Computed values

When Cd₂Hg₃Te₅ in R3m is calculated with DFT (r2SCAN), the conventional cell volume (hexagonal axes) is 1062 Å³ and the number of formula units Z is 3.